CuGe2P3 (Cc), (010) surface by band alignment (HSE06, as a correction to r2SCAN+rVV10) -> margin for making hydrogen at pH 7 by HSE06 -0.29 eV, margin for making oxygen at pH 7 by HSE06 -0.28 eV, limiting margin for splitting neutral water by HSE06 at the most stable face -0.29 eV